Calculated properties

With r2SCAN+rVV10, we obtain for ScPdAs (F-43m) a density of 6.70 g/cm³, an energy above competing phases of 89 meV/atom and a cohesive energy of 5.05 eV/atom.
With r2SCAN meta-GGA, we obtain for Zn2SrAs2 (No. 164) a density of 5.47 g/cm³, an energy above competing phases of -91 meV/atom and a cohesive energy of 2.91 eV/atom.
With r2SCAN meta-GGA, we obtain for K2NbO3(OH) (P2/c) a density of 3.65 g/cm³ and a cohesive energy of 5.00 eV/atom.
Calculations on IrZr2 (No. 140) with r2SCAN meta-GGA yield a density of 10.19 g/cm³, a cohesive energy of 6.90 eV/atom and a states at Fermi level of 0.973 per eV per atom.
Calculations on PbRh3CsTe2 (No. 166) with r2SCAN meta-GGA yield a density of 6.78 g/cm³, a cohesive energy of 3.76 eV/atom and a states at Fermi level of 0.68 per eV per atom.
Calculations on GaV3Nb2 (No. 38) with r2SCAN meta-GGA yield a density of 7.43 g/cm³, a cohesive energy of 5.14 eV/atom and a states at Fermi level of 0.623 per eV per atom.
Calculations on BeSrGe2S6 (No. 140) with r2SCAN meta-GGA yield a density of 3.01 g/cm³, an energy above competing phases of 2 meV/atom and a cohesive energy of 4.10 eV/atom.
With r2SCAN meta-GGA, we obtain for ZrCs2Se3 (No. 63) a density of 4.32 g/cm³ and a cohesive energy of 4.08 eV/atom.
Calculations on AlSeCl (No. 62) with r2SCAN+rVV10 yield a density of 3.04 g/cm³, an energy above competing phases of 0 meV/atom and a cohesive energy of 3.96 eV/atom. Measurements on AlSeCl (monoclinic, P21/m) find a density of 2.43 g/cm³.
Calculations on FeCrP2 (No. 11) with r2SCAN meta-GGA yield a density of 5.71 g/cm³, an energy above competing phases of 71 meV/atom, a cohesive energy of 4.17 eV/atom and a states at Fermi level of 0.38 per eV per atom.
With r2SCAN meta-GGA, we obtain for TlK (No. 194) a density of 5.17 g/cm³, an energy above competing phases of 35 meV/atom, a cohesive energy of 1.62 eV/atom and a states at Fermi level of 0.15 per eV per atom.
Calculations on SrGeF6 (strontium hexafluorogermanate) (No. 166) with r2SCAN meta-GGA yield a density of 4.59 g/cm³, an energy above competing phases of -158 meV/atom and a cohesive energy of 4.70 eV/atom.
With DFT (PBE), we obtain for ZnLi3H5 (No. 140) a density of 1.85 g/cm³, an energy above competing phases of 98 meV/atom and a cohesive energy of 2.10 eV/atom.
Calculations on ZrCo2Sb (No. 225) with r2SCAN meta-GGA yield a density of 8.86 g/cm³, an energy above competing phases of 296 meV/atom, a cohesive energy of 4.70 eV/atom and a states at Fermi level of 0.33 per eV per atom.
With DFT (PBEsol), we obtain for AlGaN2 (No. 166) a density of 5.841 g/cm³, a mean distance to the nearest neighbour of 2.056 Å, a lattice constant a of 2.927 Å, a lattice constant c of 14.34 Å and a mean distance from the Ga site to its 6 nearest neighbours of 2.098 Å.
With r2SCAN meta-GGA, we obtain for Ba2CaF6 (Immm) a density of 4.51 g/cm³, an energy above competing phases of 43 meV/atom and a cohesive energy of 5.43 eV/atom.